DFT results

Sn3GeSb4 in P-3m1 / GGA-PBE / formation energy per atom: 0.1 eV/atom
YO(OH) in P21/m / PBE0 / calculated minimum vertical gap between the valence and conduction bands: 6.59 eV / theoretical density: 4.59 g/cm^3 / signed distance to the hull of all other phases (positive above): -19 meV per atom
PbPtBr6 in I-4, No. 82 / r2SCAN+rVV10 / mean atomic volume: 30 Å³/atom
LaBiNi2O6 in Pmc21, No. 26 / r2SCAN+U / theoretical density: 8.17 g/cm^3 / signed distance to the hull of all other phases (positive above): 46 meV per atom / density of states at the Fermi energy: 0.06 per eV per atom
PrPt4B in P6/mmm, No. 191 / r2SCAN+rVV10 / theoretical density: 15.72 g/cm^3 / signed distance to the hull of all other phases (positive above): -6 meV per atom / density of states at the Fermi energy: 0.29 per eV per atom
ordered Hg0.25Zn0.75Te in Cm, No. 8 / GGA-PBEsol / harmonic mean of the directional hole effective masses: 0.151 m_0
silver aluminium sulfide in P-4m2, No. 115 / r²SCAN / total magnetic moment per atom: 0.0 μ_B/atom
MgCoNi in Cmcm, No. 63 / r²SCAN / total magnetic moment per atom: 0.7 μ_B/atom